Calculated properties

| formula | symmetry | system | expt. | method | remark | result |
|---|---|---|---|---|---|---|
| ZnAs | P-1 | - | - | r²SCAN | - | modulus of the arsenic nuclear quadrupole coupling e²Qq/h 172 MHz; highest As NQR frequency 86.3 MHz |
| NaLu2AgO4 | P-3m1 | - | - | HSE06 | - | computed VBM–CBM gap 4.0 eV |
| Hf2RuGe2 | P4/mbm | - | - | r²SCAN | - | G-modulus 82.9 GPa; Young modulus 215 GPa; ν 0.30; crystallographic density Dx 11.8 g/cm3; bulk modulus B 174 GPa; universal anisotropy index A^U 0.93 |
| Sr3CaHf4O12 | Pm | O-site N (NO), 2c position, (x, y, z) = (0.71, 0.29, 0.69), growth chemical potentials minimizing the defect's E_form | - | r²SCAN with HSE06 band edges | further charges may be stable | ΔEf(q = +3) with the Fermi energy at the VBM -2.82 eV; ΔEf(q = 0) with the Fermi energy at the VBM 2.08 eV; ΔEf(q = -1) with the Fermi energy at the VBM 4.39 eV |
| Co(SO4)F | P-1 | - | - | r²SCAN+U | - | frequency of the highest phonon mode 1220 cm-1; highest zone-center longitudinal optical phonon frequency 1212 cm-1; average phonon frequency ⟨ω⟩ 466 cm-1; θD (from mean phonon frequency) 895 K; max. phononic bandgap width 330 cm-1; vibrational energy at 0 K 86.7 meV/atom |
| Mg2Rh2Hg | Cmcm | - | - | r²SCAN | - | ΔHf -0.3 eV atom⁻¹ |
| BePbZn2S4 | I-42m | - | - | LDA | - | atomic volume 20 Å3/atom |
| L12 Ti3Hg | - | - | - | r²SCAN | - | L* 77; CIELAB red-green coordinate a* 6; CIELAB b* (+ yellow, − blue) 8; C* (CIELAB color) 10 |
| C17H13AgClN3S | P-1 | - | - | r²SCAN+rVV10 | - | energy separation ΔE to the next valence band 0.19 eV |
| Au8Zn2Al3 | Cmmm | - | - | r²SCAN | - | ρλ along the worst axis 14.5 ×10⁻¹⁶ Ω m² |
| BiRhTe | P213 | - | BiRhTe (pyrite type): density = 10.61 g/cm³ (298 K, X-ray density) | r²SCAN+rVV10 | - | crystallographic density Dx 10.45 g/cm3; energy relative to competing phases -80 meV/atom; cohesion energy 4.06 eV atom⁻¹ |
| MgS | R3m | - | MgS (Fm-3m): refractive index = 2.271 (at 589 nm, 298 K); MgS (rock salt, Fm-3m): electronic permittivity = 5.1 | r²SCAN shifted to the HSE06 gap | - | long-wavelength refractive index 1.97; high-frequency dielectric constant 3.87; index of refraction n for 589 nm light 2.02; double refraction at long wavelengths 0.007; Δn(589 nm) 0.008; reciprocal dispersive power 25 |
| CaAl2O4 | P21/m | Al-site Mg (MgAl), crystallographic site 2e, x/a = 0.35, y/b = 0.25, z/c = 0.87 | - | r²SCAN with HSE06 band edges | further charges may be stable | unpaired-electron count n_unp at a net charge of 0 1; unpaired-electron count n_unp at a net charge of -1 0.00 |
| BiSb2 | C2/m | - | - | r²SCAN+rVV10 | - | volume-normalised absorption cross-section of a small spherical particle in water over 400–700 nm 7.1 μm²/μm³; volume-normalised absorption cross-section of a small spherical particle in water over 700–1350 nm 1.8 μm²/μm³ |
| CsI2 | I4/mmm | - | - | r²SCAN+rVV10 | - | mean atoms-in-molecules (AIM) basin volume for Cs 40.1 Å3; mean atoms-in-molecules (AIM) basin volume for I 52.7 Å3 |
| NaHfS2 | R-3m | - | - | r²SCANh | - | crystallographic density Dx 5.72 g/cm3 |
| C15 YNi2 | - | - | - | r²SCAN, from the Fermi surface | - | average plasma frequency ωp 2.97 eV |
| Ba2ThZrS6 | P21/c | - | - | r²SCAN+rVV10 | - | atomic volume 27 Å3/atom |
| Al9PbBi2Sb7Te | R3m | temperature: 300 | - | r²SCAN | - | lattice thermal conductivity along the most conductive direction at 300 K (BTE, r2SCAN) 8.37 W/m·K; directionally averaged lattice thermal conductivity κl at 300 K for a monoisotopic composition (Peierls–Boltzmann equation, r2SCAN) 6.18 W/m·K; fractional four-phonon contribution to the inverse lifetime of heat-carrying phonons at 300 K from Boltzmann transport theory at the r2SCAN level 23.3 %; phonon MFP at 50% of cumulative κL at 300 K from the Boltzmann transport equation with r2SCAN 41.5 nm; BTE-calculated LTC along the a axis at 300 K using r2SCAN 8.37 W/m·K; b-axis κl at T = 300 K obtained by solving the BTE with the r²SCAN functional 8.37 W/m·K |
| GdCu6 | Pnma | - | - | r²SCAN | - | 5d orbital population per Gd atom (occupied states) 2.5; EF-referenced center of mass of the occupied Gd 5d partial DOS -2.83 eV; 4f orbital population per Gd atom (occupied states) 7.1; EF-referenced center of mass of the occupied Gd 4f partial DOS -5.25 eV; 3d orbital population per Cu atom (occupied states) 9.8; EF-referenced center of mass of the occupied Cu 3d partial DOS -3.09 eV |
| Gd3MnAlS7 | P63 | - | - | r²SCAN | - | one-dimensional rms displacement of Gd atoms at 0 K 0.036 Å; one-dimensional rms displacement of Mn atoms at 0 K 0.049 Å; one-dimensional rms displacement of Al atoms at 0 K 0.050 Å; one-dimensional rms displacement of S atoms at 0 K 0.051 Å |
| Cr3Cl5F | Cmmm | - | - | r²SCAN+U+rVV10 | - | electric field gradient Vzz at F -6.80 ×10²¹ V/m²; fluorine electric field gradient (EFG) asymmetry parameter 0.99 |
| tilasite (CaMg(AsO4)F) | - | O-site N (NO), at (0.11, 0.22, 0.62), Wyckoff 8f, defect E_form minimized over allowed chemical potentials | - | r²SCAN with HSE06 band edges | - | formation energy ΔEf with the Fermi level at the center of the bandgap 3.34 eV |
| Ag2Rh2TiS6 | C2/m | - | - | r²SCAN | - | computed VBM–CBM gap 0.6 eV |